crystal  space group  theory  remark  result
Ba6Ti4O13(O2)  Pm, No. 6  r2SCAN+rVV10  -  cell volume V (25 atoms) 357.0 Å³; volume per atom 14.28 Å³
MgScAg2  P4/mmm, No. 123  hybrid DFT (HSE06)  -  unit-cell volume (Z = 1) 77.65 Å³
cubic PbHfO3  Pm-3m, No. 221  DFT (PBE)  -  volume of the conventional unit cell (5 atoms) 72.22 Å³
Mo3Sb7  Im-3m  rev-vdW-DF2  -  unit cell volume (40 atoms) 892.8 Å³
LiH6AsO6  P1, No. 1  r2SCAN+rVV10  -  volume of the unit cell (28 atoms) 197.7 Å³
SrPdZnGe2  I-4m2  DFT (PBEsol)  -  unit cell volume (10 atoms) 192.9 Å³; volume per atom 19.29 Å³
HfS2  C2/m  r2SCAN+D3(BJ)  -  unit cell volume 271.3 Å³; number of formula units Z 4; volume per atom 22.61 Å³
Pb5Bi2OSe  P4/mmm, No. 123  MACE-MPA-0 (machine-learned potential)  -  unit-cell volume (Z = 1) 272.8 Å³
CaEu4N3  R3m, No. 160  DFT (r2SCAN)  -  unit cell volume (hexagonal axes, Z = 3) 539.5 Å³; volume per atom 22.48 Å³
Ru5Al3  Cmmm, No. 65  DFT (r2SCAN)  not the ground state  unit cell volume (Z = 2) 217.2 Å³
AuGaSSe  P63mc  HSE06+D3(BJ)  -  unit-cell volume 169.8 Å³; number of formula units Z 2; volume per atom 21.22 Å³
Cd2BeS2Se  P3m1  DFT (PBEsol)  -  unit cell volume 132.8 Å³; number of formula units Z 1
HfNbN2  P-1, No. 2  DFT (PBEsol)  -  volume of the conventional unit cell 87.80 Å³; number of formula units Z 2
SrYAu2Zn2  C2/m, No. 12  PET-MAD-S 1.6 (machine-learned potential)  -  cell volume 272.8 Å³; number of formula units Z 2
Eu3(BO3)2  C2/c  DFT (r2SCAN)  -  conventional cell volume (Z = 4) 592.2 Å³
MgLaZnIn  F-43m, No. 216  DFT (r2SCAN)  -  cell volume V (Z = 4) 392.6 Å³
ordered Hg0.5Zn0.5Te  P6_3mc, No. 186  Stillinger-Weber (force field)  -  conventional cell volume 247.1 Å³; number of atoms in the cell 8; volume per atom 30.88 Å³
NbCoB2  Pnma, No. 62  DFT (r2SCAN)  -  conventional cell volume 151.7 Å³; number of atoms in the cell 16
α-ZnP2  P4_32_12, No. 96  DFT (PBEsol)  -  unit cell volume (Z = 8) 463.9 Å³
NaYTe4O10  P42/nbc  PBE+D3  -  cell volume (Z = 4) 1085 Å³
rock-salt HfC  -  DFT (r2SCAN)  -  unit cell volume 99.46 Å³; number of formula units Z 4
Na2O  Pnma, No. 62  DFT (r2SCAN)  -  conventional cell volume 154.8 Å³; number of atoms in the cell 12
CrF3  R-3c, No. 167  rev-vdW-DF2  -  cell volume (hexagonal axes, 24 atoms) 280.6 Å³
TbNiPb4  Cmcm, No. 63  DFT (PBE)  -  volume of the unit cell (24 atoms) 637.9 Å³; volume per atom 26.58 Å³
Mn4Hg3Pd  Im-3m, No. 229  MACE-MPA-0 (machine-learned potential)  -  unit cell volume (16 atoms) 277.9 Å³; volume per atom 17.37 Å³
Ho2Cu2O2SeS  P4mm, No. 99  DFT (r2SCAN)  -  volume of the conventional unit cell (8 atoms) 124.0 Å³
MoNi5  Cmmm, No. 65  PET-OMat-S (machine-learned potential)  -  unit cell volume 137.8 Å³; number of atoms in the cell 12
Zr6FeIn2  P-62m, No. 189  hybrid DFT (HSE06)  -  conventional cell volume 193.1 Å³; number of atoms in the cell 9
Au2Ag3  R-3m, No. 166  EAM (force field)  -  cell volume (hexagonal axes) 252.5 Å³; number of atoms in the cell 15
CrO  P4/mbm, No. 127  r2SCAN+U  -  unit cell volume 88.88 Å³; number of atoms in the cell 8
InPS4  I-4, No. 82  DFT (r2SCAN)  -  unit cell volume (12 atoms) 299.4 Å³
Lu4Nb3VO16  P2, No. 3  r2SCAN+rVV10  -  unit cell volume 275.5 Å³; number of atoms in the cell 24; volume per atom 11.48 Å³